Simulation summary

| Compound | Space group | Method | Volume scaling exponent of the magnetic moment | K [GPa] |
|---|---|---|---|---|
| Co3Ga4Mn | #123 | r2SCAN | 1.86 | 146 |
| Ce2BiN | P4/nmm | r2SCAN+rVV10 | 0.32 | 61.0 |
| CoIr6Ti | #123 | r2SCAN | 0.57 | 318 |
| Nb2Co4P3 | P-62m | r2SCAN | 0.91 | 244 |
| P2TeY4 | #166 | r2SCAN+rVV10 | -0.16 | 67.6 |
| FeNb2Se6 | C2/m | r2SCAN+rVV10 | 0.19 | 32.1 |
| Nb2FeIn | P4/mmm | r2SCAN | 1.49 | 147 |
| AgCu3F9 | #11 | r2SCAN | -0.19 | 70.7 |
| HfTi2Pd2 | I4/mmm | r2SCAN | 8.21 | 148 |
| Fe3Ge2La | #194 | r2SCAN | 0.83 | 101 |
| IrMn2Te6 | #162 | r2SCAN+rVV10 | 0.63 | 38.6 |
| Cr2Ru5V | #42 | r2SCAN | 1.88 | 251 |
| GaCr3Te6 | P3m1 | r2SCAN+rVV10 | 0.58 | 46.0 |
| B2Mn5SiW2 | #127 | r2SCAN | 4.51 | 268 |